| Formula | Space group | Method | Result |
|---|---|---|---|
| Sc3P2 | Pnma | PBEsol | unit cell volume 365.1 Å³; number of formula units Z 4; volume per atom 18.25 Å³ |
| InGa3AlN5 | R3m | HSE06 | unit cell volume (hexagonal axes) 358.7 Å³; number of formula units Z 3 |
| Cu2ThSb2 | P-3m1 | r2SCAN+D3(BJ)-ATM+SOC | unit cell volume 116.1 Å³; number of formula units Z 1 |
| HfSeS2 | P21/m | r2SCAN+rVV10 | unit cell volume 169.8 Å³; number of formula units Z 2; volume per atom 21.23 Å³ |
| Ni6InSb | P4/mmm | r2SCAN | unit cell volume 100.4 Å³; number of atoms in the cell 8 |
| CsNp2O7 | P4mm | r2SCAN | unit cell volume (Z = 1) 184.6 Å³ |
| LuH2Br | R-3m | HSE06+D3 | unit cell volume (hexagonal axes) 358.2 Å³; number of atoms in the cell 24 |
| TiVGaN | P6_3mc | r2SCAN | unit cell volume 98.32 Å³; number of atoms in the cell 8 |
| Ba3Sr | Fm-3m | revPBE | unit cell volume 912.3 Å³; number of atoms in the cell 16; volume per atom 57.02 Å³ |
| half-Heusler ThNiSn | - | r2SCAN+rVV10 | unit cell volume (12 atoms) 279.2 Å³ |
| SiSn | P6_3/mmc | r2SCAN | unit cell volume 89.99 Å³; number of formula units Z 2; volume per atom 22.50 Å³ |
| Li2AuF6 | P4_2/mnm | r2SCAN | unit cell volume 207.2 Å³; number of formula units Z 2 |
| Ga3NP2 | P3m1 | r2SCAN+rVV10 | unit cell volume (Z = 1) 102.4 Å³; volume per atom 17.07 Å³ |
| TiTaCo5Pt | Pmm2 | PBEsol | unit cell volume 95.33 Å³; number of atoms in the cell 8 |
| HgZnO2 | C2/c | r2SCAN | unit cell volume 225.8 Å³; number of atoms in the cell 16; volume per atom 14.11 Å³ |
| HfTaB4 | Pmmm | mBEEF | unit cell volume (Z = 1) 55.74 Å³ |
| TiPdZn2 | F-43m | vdW-DF | unit cell volume 247.0 Å³; number of atoms in the cell 16 |
| BAs | Fmm2 | LDA | unit cell volume (8 atoms) 144.4 Å³ |
| OsSi | Pm-3m | r2SCAN | unit cell volume 25.29 Å³; number of formula units Z 1; volume per atom 12.64 Å³ |
| C14H12F4At2N2 | P2_1/c | r2SCAN+D3(BJ) | unit cell volume (68 atoms) 815.3 Å³ |
| CuGeBO4 | I-4 | r2SCAN | unit cell volume 148.7 Å³; number of atoms in the cell 14; volume per atom 10.62 Å³ |
| SnMgS2 | I-42d | WC | unit cell volume (16 atoms) 444.7 Å³ |
| K6Po2Te | P4/nmm | r2SCAN+rVV10 | unit cell volume 837.9 Å³; number of formula units Z 2 |
| LiCa2Os3 | P6_3/mmc | r2SCAN | unit cell volume (12 atoms) 215.6 Å³; volume per atom 17.97 Å³ |
| GaRhF6 | P-31m | r2SCAN | unit cell volume (Z = 1) 112.6 Å³ |
| LiTaIrAl | F-43m | PET-MAD-S 1.6 (machine-learned potential) | unit cell volume (Z = 4) 230.6 Å³ |
| NaCuPuCl6 | P-31c | r2SCAN+U+rVV10 | unit cell volume (Z = 2) 444.2 Å³ |
| As2Se3 | C2/m | r2SCAN+D3(BJ) | unit cell volume (20 atoms) 479.6 Å³ |
| K2MnFeF6 | Immm | r2SCAN+U | unit cell volume 286.4 Å³; number of atoms in the cell 20 |
| La3Hf4N3 | P1 | r2SCAN | unit cell volume (Z = 8) 1622 Å³ |
| AuInSn | C2/m | r2SCAN | unit cell volume (Z = 4) 296.7 Å³ |
| Na6BaCl8 | Fm-3m | r2SCAN+rVV10 | unit cell volume 1475 Å³; number of formula units Z 4 |